Task: estimate the PBE+U result for Rb3FeF6 (Fm-3m) (remark: other calculations of this phase find no net moment).
Answer: net moment per formula unit 5.0 μB

Q: What does vdW-DF-C09 give for RhCo3Ni2 (P3m1) (remark: another spin order may be lower)?
A: The net moment per formula unit is 6.48 μB.